DFT results

DFT-r2SCAN run on MgNNa in Pnma, orthorhombic finished: volume of the conventional unit cell (12 atoms) = 146.8 Å³
DFT-r2SCAN run on Ca10V6O25 in P-6 finished: volume of the conventional unit cell (Z = 1) = 587.5 Å³
DFT-PBE run on CaAu in Pm-3m finished: volume of the conventional unit cell (2 atoms) = 48.32 Å³
AM05 run on B3KO9Zn4 in P2/c, monoclinic finished: volume of the conventional unit cell = 440.0 Å³, number of formula units Z = 2